First-principles data

Crystal & Space group & Functional & Result \\
\hline
ordered Ni$_{3}$Ge$_{0.5}$Si$_{0.5}$ & P4/mmm & r2SCAN & Ni 3d partial density of states at the Fermi level per eV per Ni atom 0.67; Ge 4s partial density of states at the Fermi level per eV per Ge atom 0.00; Ge 4p partial density of states at the Fermi level per eV per Ge atom 0.055; Si 3p partial density of states at the Fermi level per eV per Si atom 0.050 \\
Ti$_{20}$Si$_{12}$C & P2/m & r2SCAN & Ti 3d partial density of states at the Fermi level per eV per Ti atom 0.79; Si 3p partial density of states at the Fermi level per eV per Si atom 0.066; C 2p partial density of states at the Fermi level per eV per C atom 0.067 \\
MnCu$_{7}$Al$_{4}$ & P$\bar{1}$ & r2SCAN & Mn 3d partial density of states at the Fermi level per eV per Mn atom 0.66; Cu 3d partial density of states at the Fermi level per eV per Cu atom 0.083; Al 3p partial density of states at the Fermi level per eV per Al atom 0.29 \\
Ti$_{4}$Ni$_{2}$As$_{3}$ & Amm2 & r2SCAN & Ti 3d partial density of states at the Fermi level per eV per Ti atom 0.92; Ni 3d partial density of states at the Fermi level per eV per Ni atom 0.47; As 4s partial density of states at the Fermi level per eV per As atom 0.007; As 4p partial density of states at the Fermi level per eV per As atom 0.061 \\
Sr$_{2}$CaSn$_{6}$ & C2/m & r2SCAN & Sr 4d partial density of states at the Fermi level per eV per Sr atom 0.31; Ca 3d partial density of states at the Fermi level per eV per Ca atom 0.30; Sn 5s partial density of states at the Fermi level per eV per Sn atom 0.053; Sn 5p partial density of states at the Fermi level per eV per Sn atom 0.37 \\
YCo$_{2}$Sb$_{2}$ & I4/mmm & r2SCAN & Y 4d partial density of states at the Fermi level per eV per Y atom 0.39; Co 3d partial density of states at the Fermi level per eV per Co atom 0.46; Sb 5s partial density of states at the Fermi level per eV per Sb atom 0.018; Sb 5p partial density of states at the Fermi level per eV per Sb atom 0.15 \\
La$_{6}$Pt$_{3}$Te & P2$_{1}$/m & r2SCAN & La 5d partial density of states at the Fermi level per eV per La atom 1.14; La 4f partial density of states at the Fermi level per eV per La atom 0.11; Pt 5d partial density of states at the Fermi level per eV per Pt atom 0.079; Te 5s partial density of states at the Fermi level per eV per Te atom 0.015; Te 5p partial density of states at the Fermi level per eV per Te atom 0.083 \\
YNi$_{2}$Ge & Pnma & r2SCAN & Y 4d partial density of states at the Fermi level per eV per Y atom 0.48; Ni 3d partial density of states at the Fermi level per eV per Ni atom 0.37; Ge 4s partial density of states at the Fermi level per eV per Ge atom 0.015; Ge 4p partial density of states at the Fermi level per eV per Ge atom 0.29 \\
La6Ge2AsS3 & C2/m & r2SCAN+rVV10 & S 3p partial density of states at the Fermi level per eV per S atom 0.037 \\
LaRhAl & Pnma & r2SCAN & La 5d partial density of states at the Fermi level per eV per La atom 0.68; La 4f partial density of states at the Fermi level per eV per La atom 0.077; Rh 4d partial density of states at the Fermi level per eV per Rh atom 0.30; Al 3p partial density of states at the Fermi level per eV per Al atom 0.47 \\
Y2TiAl3 & R-3m & r2SCAN & Y 4d partial density of states at the Fermi level per eV per Y atom 0.31; Ti 3d partial density of states at the Fermi level per eV per Ti atom 0.72; Al 3p partial density of states at the Fermi level per eV per Al atom 0.10 \\
Eu$_{2}$Au$_{3}$Al$_{4}$Si$_{2}$ & Cmmm & r2SCAN & Eu 5d partial density of states at the Fermi level per eV per Eu atom 0.52; Eu 4f partial density of states at the Fermi level per eV per Eu atom 0.90; Au 5d partial density of states at the Fermi level per eV per Au atom 0.073; Al 3p partial density of states at the Fermi level per eV per Al atom 0.33; Si 3p partial density of states at the Fermi level per eV per Si atom 0.29 \\
Sr$_{6}$Ag$_{5}$ & Immm & r2SCAN & Sr 4d partial density of states at the Fermi level per eV per Sr atom 1.06; Ag 4d partial density of states at the Fermi level per eV per Ag atom 0.032 \\
MgVZn$_{6}$ & P4/mmm & r2SCAN & V 3d partial density of states at the Fermi level per eV per V atom 0.86; Zn 3d partial density of states at the Fermi level per eV per Zn atom 0.007 \\
BaCuGe2 & R-3m & r2SCAN & Ba 5d partial density of states at the Fermi level per eV per Ba atom 0.46; Cu 3d partial density of states at the Fermi level per eV per Cu atom 0.068; Ge 4s partial density of states at the Fermi level per eV per Ge atom 0.023; Ge 4p partial density of states at the Fermi level per eV per Ge atom 0.25 \\
NbFe4Co & F-43m & r2SCAN & Nb 4d partial density of states at the Fermi level per eV per Nb atom 0.84; Fe 3d partial density of states at the Fermi level per eV per Fe atom 0.78; Co 3d partial density of states at the Fermi level per eV per Co atom 1.90 \\
Nb$_{4}$NiRu$_{5}$ & C2/m & r2SCAN & Nb 4d partial density of states at the Fermi level per eV per Nb atom 0.41; Ni 3d partial density of states at the Fermi level per eV per Ni atom 0.49; Ru 4d partial density of states at the Fermi level per eV per Ru atom 0.50 \\
PdAu$_{3}$Zn$_{6}$ & P2$_{1}$/m & r2SCAN & Pd 4d partial density of states at the Fermi level per eV per Pd atom 0.18; Au 5d partial density of states at the Fermi level per eV per Au atom 0.062; Zn 3d partial density of states at the Fermi level per eV per Zn atom 0.006 \\
FeTaSe2 & P21/c & r2SCAN+rVV10 & Fe 3d partial density of states at the Fermi level per eV per Fe atom 0.12; Ta 5d partial density of states at the Fermi level per eV per Ta atom 0.37; Se 4p partial density of states at the Fermi level per eV per Se atom 0.045 \\
Pd$_{2}$PtBi & Pmma & r2SCAN & Pd 4d partial density of states at the Fermi level per eV per Pd atom 0.27; Pt 5d partial density of states at the Fermi level per eV per Pt atom 0.38; Bi 6s partial density of states at the Fermi level per eV per Bi atom 0.12; Bi 6p partial density of states at the Fermi level per eV per Bi atom 0.27 \\
VWMnCo9 & R3m & r2SCAN & V 3d partial density of states at the Fermi level per eV per V atom 0.34; W 5d partial density of states at the Fermi level per eV per W atom 0.48; Mn 3d partial density of states at the Fermi level per eV per Mn atom 0.35; Co 3d partial density of states at the Fermi level per eV per Co atom 0.76 \\
Ca$_{2}$Pt$_{4}$Ga$_{3}$Bi & P$\bar{4}$m2 & r2SCAN & Ca 3d partial density of states at the Fermi level per eV per Ca atom 0.32; Pt 5d partial density of states at the Fermi level per eV per Pt atom 0.23; Ga 4s partial density of states at the Fermi level per eV per Ga atom 0.055; Ga 4p partial density of states at the Fermi level per eV per Ga atom 0.41; Bi 6s partial density of states at the Fermi level per eV per Bi atom 0.045; Bi 6p partial density of states at the Fermi level per eV per Bi atom 0.37 \\
ordered ScAs$_{0.75}$P$_{0.25}$ & Cmmm & r2SCAN & Sc 3d partial density of states at the Fermi level per eV per Sc atom 0.13; As 4s partial density of states at the Fermi level per eV per As atom 0.00; As 4p partial density of states at the Fermi level per eV per As atom 0.081; P 3p partial density of states at the Fermi level per eV per P atom 0.069 \\
LaPt$_{3}$Au$_{2}$ & P6/mmm & r2SCAN & La 5d partial density of states at the Fermi level per eV per La atom 0.39; La 4f partial density of states at the Fermi level per eV per La atom 0.050; Pt 5d partial density of states at the Fermi level per eV per Pt atom 0.43; Au 5d partial density of states at the Fermi level per eV per Au atom 0.083 \\
Sc$_{3}$Pd$_{12}$In & P4/mmm & r2SCAN & Sc 3d partial density of states at the Fermi level per eV per Sc atom 0.37; Pd 4d partial density of states at the Fermi level per eV per Pd atom 0.54; In 5s partial density of states at the Fermi level per eV per In atom 0.14; In 5p partial density of states at the Fermi level per eV per In atom 0.20 \\
Mg$_{6}$Zn$_{7}$ & R$\bar{3}$m & r2SCAN & Zn 3d partial density of states at the Fermi level per eV per Zn atom 0.006 \\
RhZnAl$_{2}$ & I$\bar{4}$m2 & r2SCAN & Rh 4d partial density of states at the Fermi level per eV per Rh atom 0.32; Zn 3d partial density of states at the Fermi level per eV per Zn atom 0.014; Al 3p partial density of states at the Fermi level per eV per Al atom 0.26 \\
La$_{3}$Au$_{2}$In$_{3}$ & P$\bar{6}$2m & r2SCAN & La 5d partial density of states at the Fermi level per eV per La atom 0.76; La 4f partial density of states at the Fermi level per eV per La atom 0.11; Au 5d partial density of states at the Fermi level per eV per Au atom 0.056; In 5s partial density of states at the Fermi level per eV per In atom 0.052; In 5p partial density of states at the Fermi level per eV per In atom 0.48 \\
Y3ZnN & Pnma & r2SCAN & Y 4d partial density of states at the Fermi level per eV per Y atom 0.14; Zn 3d partial density of states at the Fermi level per eV per Zn atom 0.004; N 2p partial density of states at the Fermi level per eV per N atom 0.008 \\
Y$_{5}$Bi$_{4}$As & I4/mmm & r2SCAN+rVV10 & Y 4d partial density of states at the Fermi level per eV per Y atom 0.14; Bi 6s partial density of states at the Fermi level per eV per Bi atom 0.001; Bi 6p partial density of states at the Fermi level per eV per Bi atom 0.080; As 4s partial density of states at the Fermi level per eV per As atom 0.00; As 4p partial density of states at the Fermi level per eV per As atom 0.042 \\
Mn$_{2}$RhIr$_{9}$ & P4/mmm & r2SCAN & Mn 3d partial density of states at the Fermi level per eV per Mn atom 0.55; Rh 4d partial density of states at the Fermi level per eV per Rh atom 0.83; Ir 5d partial density of states at the Fermi level per eV per Ir atom 0.88 \\
AuP$_{3}$ & Pmmn & r2SCAN & Au 5d partial density of states at the Fermi level per eV per Au atom 0.093; P 3p partial density of states at the Fermi level per eV per P atom 0.19 \\